{"formula": "ScEr₃K₄O₈", "sg": "R3̄m", "case": "nitrogen atom occupying an oxygen lattice site (N_O), site 18h at 0.16 0.84 0.56", "xc": "r2SCAN with HSE06 band edges", "remark": "further charges may be stable", "zero-phonon line for electron capture in charge state 0 [eV]": 3.14, "E_rel (e⁻ capture at q = 0) [eV]": 1.16, "average phonon energy for electron capture in charge state 0 [meV]": 48, "lower bound on the HR factor for electron capture at charge 0": 24.3, "peak emission energy Eem for electron capture at charge 0 (if radiative) [eV]": 1.98}
{"formula": "ZrP₂S₆", "sg": "P4₂/m", "case": "oxygen atom occupying a sulfur lattice site (O_S), site 8k at 0.21 0.31 0.18, in the growth that favours it most", "xc": "r2SCAN with HSE06 band edges", "formation energy at the VBM for charge state +1 [eV]": 0.28, "formation energy at the VBM for charge state 0 [eV]": 0.41, "formation energy at the VBM for charge state -2 [eV]": 5.53}